{"formula": "PdPtAu", "sg": "P3m1", "xc": "r²SCAN", "Pd spin moment magnitude (with SOC) [Bohr magnetons]": 0.00, "total spin moment M_spin with spin–orbit coupling (SOC) [μB per formula unit]": 0.00}
{"formula": "monoclinic GeS₂Sr₂Te₂", "sg": "P2₁/m", "case": "holes", "xc": "r²SCAN + spin-orbit coupling", "remark": "The undoped crystal's own electrons and holes change the coefficient by 10 μV/K or more up to 10¹⁸ per cm³ at 600 K and up to 10¹⁹ at 900 K, and the second set's often at heavier doping and lower temperature too. Those values hang on the gap, and on giving electrons and holes the same relaxation time. r2SCAN usually makes a gap too narrow. HSE06 gives these bands a gap of 0.99 eV", "(S²σ/τ)_max at T = 300 K [×10¹⁰ W/(m K² s)]": 3.0, "(S²σ/τ)_max at T = 600 K [×10¹⁰ W/(m K² s)]": 8.1, "(S²σ/τ)_max at T = 900 K [×10¹⁰ W/(m K² s)]": 13}
{"formula": "hexagonal Cr₃KTe₃", "sg": "P6₃/m", "xc": "r²SCAN", "valence-band separation Ev1 − Ev2 within the VBM spin channel [eV]": 0.01}
{"formula": "orthorhombic Au₅Si₃Sr₂", "sg": "Ibam", "xc": "r²SCAN", "formation enthalpy [eV atom⁻¹]": -0.54}